YScIn₂N₄ (P4/mmm) by HSE06 => computed energy band gap 1.0 eV
GaAlAsSb (Pmm2), at 1.5 GPa by r²SCAN (remark: doubtful: the pseudopotential, basis or grid may have caused an error) => lowest ω_opt(Γ) (< 0 if imaginary) 77.25 cm-1
YCoC (P4₂/mmc), (001) slab, terminated by a half-occupied layer of Y, with CoC beneath by r²SCAN => WF 2.0 eV
ScWIr6 (P4/mmm) by r²SCAN => optical dielectric constant (real part, 633 nm) 18, imaginary part of the dielectric function at 633 nm 37
CsBiCr₂O₈ (C2/m) by r²SCAN => energy above the hull (EAH) 0.0 meV per atom, E_coh 4.57 eV per atom, theoretical density 4.13 g/cc, DFT+SOC formation energy -1.800 eV per atom
Ra₄GdIr₃O₁₂ (R3̄m) by r²SCAN => nearest-neighbour bond length d(Ir–O) 1.95 Å, nearest-neighbour bond length d(Gd–O) 2.25 Å, nearest-neighbour bond length d(Ra–O) 2.95 Å
Ba₂CaFeO₆ (Fm3̄m), (110) slab, 11.5 Å film by PBEsol+DMFT => maximum dynamically screened moment of a d shell in the paramagnetic state 2.762 Bohr magnetons, largest equal-time local magnetic moment of any d shell 3.047 Bohr magnetons
Ca2LaTaO6 (Pc) by r²SCAN => bulk modulus K 140 GPa